Computed values

Formula & Symmetry & Method & Result \\
\hline
Pb$_{2}$Zn$_{2}$TeSe$_{3}$ & Fmm2 & PBE & unit cell volume 1043 Å³; number of formula units Z 4; volume per atom 32.59 Å³ \\
HfZrSi$_{2}$O$_{8}$ & P1 & PBE & unit cell volume 282.1 Å³; number of formula units Z 1 \\
PbMg$_{2}$Se$_{3}$ & P$\bar{3}$m1 & PET-OMat-S (machine-learned potential) & unit cell volume (Z = 1) 143.0 Å³; volume per atom 23.84 Å³ \\
TaIr$_{5}$Al$_{4}$ & P4/mmm & PBEsol & unit cell volume 137.9 Å³; number of atoms in the cell 10 \\
Lu2MnTcO6 & P21/c & r²SCAN+U & unit cell volume (Z = 2) 232.2 Å³; volume per atom 11.61 Å³ \\
Cd & Fm-3m & PET-OMat-S (machine-learned potential) & unit cell volume (4 atoms) 90.69 Å³ \\
RaPt$_{2}$ & P6/mmm & PBE & unit cell volume 82.68 Å³; number of formula units Z 1 \\
ordered Cd$_{0.2}$Hg$_{0.2}$Zn$_{0.6}$Se & Imm2 & PBE & unit cell volume (20 atoms) 520.9 Å³ \\
Hg$_{2}$Br$_{3}$F & C2/m & r²SCAN+rVV10 & unit cell volume 709.4 Å³; number of formula units Z 4 \\
(CS2)(S12) & R-3m & r²SCAN+rVV10 & unit cell volume (hexagonal axes, Z = 3) 1141 Å³ \\
wolframite-type ScNbO$_{4}$ & - & PBE & unit cell volume (12 atoms) 142.7 Å³; volume per atom 11.89 Å³ \\
18R-ZnS & R3m & PBEsol & unit cell volume (hexagonal axes) 692.6 Å³; number of atoms in the cell 36; volume per atom 19.24 Å³ \\